Ca<sub>2</sub>LaGeN (No. 123) by r²SCAN → E<sub>hull</sub> 0.0 meV per atom, cohesive energy of the solid 4.43 eV per atom, DOS at the Fermi level 0.02 per eV per atom, Sommerfeld constant without mass enhancement 0.25 mJ/(mol K²), density 4.39 g/cm3
La<sub>6</sub>CoAg<sub>2</sub> (No. 14) by r²SCAN → E<sub>hull</sub> 42 meV per atom, cohesive energy of the solid 3.89 eV per atom, DOS at the Fermi level 0.94 per eV per atom, Sommerfeld constant without mass enhancement 19.98 mJ/(mol K²), density 6.47 g/cm3
BaPt<sub>5</sub>Si<sub>3</sub> (No. 63) by r²SCAN → E<sub>hull</sub> 13 meV per atom, cohesive energy of the solid 5.82 eV per atom, DOS at the Fermi level 0.35 per eV per atom, Sommerfeld constant without mass enhancement 7.38 mJ/(mol K²), density 12.39 g/cm3, formation enthalpy with spin-orbit coupling -0.856 eV per atom
C14 Laves phase ThTc<sub>2</sub> by r²SCAN → E<sub>hull</sub> 0.0 meV per atom, cohesive energy of the solid 6.28 eV per atom, DOS at the Fermi level 0.74 per eV per atom, Sommerfeld constant without mass enhancement 5.19 mJ/(mol K²), density 12.26 g/cm3, formation enthalpy with spin-orbit coupling -0.145 eV per atom
CaZn<sub>2</sub>Sn<sub>2</sub> (No. 129) by r²SCAN → E<sub>hull</sub> 60 meV per atom, cohesive energy of the solid 2.62 eV per atom, DOS at the Fermi level 0.20 per eV per atom, Sommerfeld constant without mass enhancement 2.30 mJ/(mol K²), density 5.81 g/cm3, formation enthalpy with spin-orbit coupling -0.310 eV per atom
Hf<sub>4</sub>C<sub>3</sub>S (No. 194) by r²SCAN → E<sub>hull</sub> 14 meV per atom, cohesive energy of the solid 7.68 eV per atom, DOS at the Fermi level 0.22 per eV per atom, Sommerfeld constant without mass enhancement 4.24 mJ/(mol K²), density 11.85 g/cm3, formation enthalpy with spin-orbit coupling -1.278 eV per atom
Pd7Ga (Fm-3m) by r²SCAN → E<sub>hull</sub> 25 meV per atom, cohesive energy of the solid 4.18 eV per atom, DOS at the Fermi level 1.35 per eV per atom, Sommerfeld constant without mass enhancement 25.44 mJ/(mol K²), density 11.46 g/cm3
CaAg<sub>8</sub>Al<sub>4</sub> (No. 139) by r²SCAN → E<sub>hull</sub> 0.0 meV per atom, cohesive energy of the solid 3.22 eV per atom, DOS at the Fermi level 0.26 per eV per atom, Sommerfeld constant without mass enhancement 7.9 mJ/(mol K²), density 7.28 g/cm3
Sc<sub>2</sub>Mg<sub>2</sub>Au<sub>3</sub>Zn (No. 115) by r²SCAN → E<sub>hull</sub> 2 meV per atom, cohesive energy of the solid 3.57 eV per atom, DOS at the Fermi level 0.49 per eV per atom, Sommerfeld constant without mass enhancement 9.28 mJ/(mol K²), density 9.09 g/cm3, formation enthalpy with spin-orbit coupling -0.693 eV per atom
Pd<sub>8</sub>GeTe<sub>2</sub> (No. 12) by r²SCAN → E<sub>hull</sub> 26 meV per atom, cohesive energy of the solid 4.08 eV per atom, DOS at the Fermi level 0.37 per eV per atom, Sommerfeld constant without mass enhancement 9.6 mJ/(mol K²), density 10.65 g/cm3, formation enthalpy with spin-orbit coupling -0.318 eV per atom
Ni<sub>6</sub>Ga<sub>8</sub>Si (No. 148) by r²SCAN → E<sub>hull</sub> 0.0 meV per atom, cohesive energy of the solid 4.12 eV per atom, DOS at the Fermi level 0.23 per eV per atom, Sommerfeld constant without mass enhancement 8.2 mJ/(mol K²), density 7.75 g/cm3
Ni<sub>2</sub>RuPt (No. 119) by r²SCAN → E<sub>hull</sub> 116 meV per atom, cohesive energy of the solid 5.28 eV per atom, DOS at the Fermi level 1.14 per eV per atom, Sommerfeld constant without mass enhancement 10.72 mJ/(mol K²), density 13.72 g/cm3, formation enthalpy with spin-orbit coupling 0.034 eV per atom
Ti<sub>5</sub>Fe<sub>4</sub>Ni (No. 123) by r²SCAN → E<sub>hull</sub> 16 meV per atom, cohesive energy of the solid 4.92 eV per atom, DOS at the Fermi level 0.49 per eV per atom, Sommerfeld constant without mass enhancement 11.5 mJ/(mol K²), density 6.60 g/cm3
Au<sub>8</sub>Zn<sub>2</sub>Sn (No. 12) by r²SCAN → E<sub>hull</sub> 57 meV per atom, cohesive energy of the solid 3.13 eV per atom, DOS at the Fermi level 0.31 per eV per atom, Sommerfeld constant without mass enhancement 7.9 mJ/(mol K²), density 15.2 g/cm3, formation enthalpy with spin-orbit coupling -0.077 eV per atom
MnPdSi (No. 62) by r²SCAN → E<sub>hull</sub> 10 meV per atom, cohesive energy of the solid 4.52 eV per atom, DOS at the Fermi level 0.32 per eV per atom, Sommerfeld constant without mass enhancement 2.22 mJ/(mol K²), density 7.42 g/cm3
PdAlO<sub>2</sub> (No. 194) by r²SCAN → E<sub>hull</sub> 0.0 meV per atom, cohesive energy of the solid 5.57 eV per atom, DOS at the Fermi level 0.11 per eV per atom, Sommerfeld constant without mass enhancement 1.04 mJ/(mol K²), density 6.63 g/cm3
Mg3Zr2In3 (Pmmm) by r²SCAN → E<sub>hull</sub> 0.0 meV per atom, cohesive energy of the solid 3.30 eV per atom, DOS at the Fermi level 0.34 per eV per atom, Sommerfeld constant without mass enhancement 6.48 mJ/(mol K²), density 5.82 g/cm3
Ni<sub>3</sub>IrSe<sub>8</sub> (No. 164) by r2SCAN+rVV10 → E<sub>hull</sub> 16 meV per atom, cohesive energy of the solid 4.01 eV per atom, DOS at the Fermi level 0.33 per eV per atom, Sommerfeld constant without mass enhancement 9.2 mJ/(mol K²), density 7.44 g/cm3, formation enthalpy with spin-orbit coupling -0.347 eV per atom
Y2CrAuC (P4/mmm) by r²SCAN → E<sub>hull</sub> 32 meV per atom, cohesive energy of the solid 5.10 eV per atom, DOS at the Fermi level 0.34 per eV per atom, Sommerfeld constant without mass enhancement 3.95 mJ/(mol K²), density 7.55 g/cm3, formation enthalpy with spin-orbit coupling -0.556 eV per atom
V<sub>2</sub>CoIr<sub>2</sub>CuAl<sub>2</sub> (No. 115) by r²SCAN → E<sub>hull</sub> 55 meV per atom, cohesive energy of the solid 5.51 eV per atom, DOS at the Fermi level 0.28 per eV per atom, Sommerfeld constant without mass enhancement 5.20 mJ/(mol K²), density 10.49 g/cm3, formation enthalpy with spin-orbit coupling -0.580 eV per atom
BaPtGa<sub>2</sub> (No. 63) by r²SCAN → E<sub>hull</sub> 1 meV per atom, cohesive energy of the solid 4.14 eV per atom, DOS at the Fermi level 0.50 per eV per atom, Sommerfeld constant without mass enhancement 4.76 mJ/(mol K²), density 8.25 g/cm3, formation enthalpy with spin-orbit coupling -0.779 eV per atom
La<sub>4</sub>Zn<sub>3</sub>Sn (No. 166) by r²SCAN → E<sub>hull</sub> 53 meV per atom, cohesive energy of the solid 3.39 eV per atom, DOS at the Fermi level 1.07 per eV per atom, Sommerfeld constant without mass enhancement 20.16 mJ/(mol K²), density 6.49 g/cm3, formation enthalpy with spin-orbit coupling -0.462 eV per atom
Y<sub>4</sub>GeBi<sub>2</sub> (No. 122) by r2SCAN+rVV10 → E<sub>hull</sub> 49 meV per atom, cohesive energy of the solid 4.77 eV per atom, DOS at the Fermi level 0.35 per eV per atom, Sommerfeld constant without mass enhancement 5.74 mJ/(mol K²), density 7.24 g/cm3, formation enthalpy with spin-orbit coupling -0.960 eV per atom
Zr<sub>5</sub>Sb<sub>3</sub>Se (No. 193) by r²SCAN → E<sub>hull</sub> 33 meV per atom, cohesive energy of the solid 5.25 eV per atom, DOS at the Fermi level 0.61 per eV per atom, Sommerfeld constant without mass enhancement 12.96 mJ/(mol K²), density 7.71 g/cm3, formation enthalpy with spin-orbit coupling -0.955 eV per atom